Sr2CrTaO6 [#127]
functional: PBEsol
remark: not the ground state
ΔHf: -2.88 eV/atom

Ba3BiSc2O9 [#164]
functional: r2SCAN
Ba 5d projected DOS at the Fermi level (states/eV per Ba atom): 0.035
Bi 6s projected DOS at the Fermi level (states/eV per Bi atom): 0.001
Bi 6p projected DOS at the Fermi level (states/eV per Bi atom): 0.009
Sc 3d projected DOS at the Fermi level (states/eV per Sc atom): 0.018
O 2p projected DOS at the Fermi level (states/eV per O atom): 0.50

HgSn4S8 [#166]
functional: r2SCAN+rVV10
theoretical density: 4.99 g/cm³
E_compound − E_competing phases: 54 meV atom⁻¹
atomisation energy per atom: 3.41 eV/atom
density of states at the Fermi energy: 0.24 per eV per atom

ZrSi2 [#15], Bi atom occupying a Si lattice site (next to 4 Si and 4 Zr), 1 in 20
functional: r2SCAN
unit-cell parameter a: 3.730 Å
lattice parameter b: 14.99 Å
lattice parameter c: 3.695 Å
average nearest-neighbor distance at the 8-coordinate dopant site: 2.863 Å
volume change per atom: 2.763 %

Pb2ZnTeO6 [C2/m]
functional: r2SCAN
volume: 12.9 Å³ per atom

Nd2As4O9 [#2]
functional: r2SCAN
elastic stiffness C44: 23.7 GPa
elastic stiffness C55: 14.6 GPa
elastic stiffness C66: 34.0 GPa
elastic stiffness C14: -2.4 GPa
elastic stiffness C15: 0.8 GPa
elastic stiffness C16: -2.4 GPa

CaScPt2Ga [#119]
functional: r2SCAN
spectral reflectance R(λ) at 450 nm: 35 %
spectral reflectance R(λ) at 550 nm: 39 %
spectral reflectance R(λ) at 633 nm: 42 %
spectral reflectance R(λ) at 650 nm: 43 %

Y2Ni3IrP4 [#115]
functional: r2SCAN
average QTAIM charge of Y: 1.77 e
average QTAIM charge of Ni: -0.10 e
average QTAIM charge of Ir: -0.76 e
average QTAIM charge of P: -0.63 e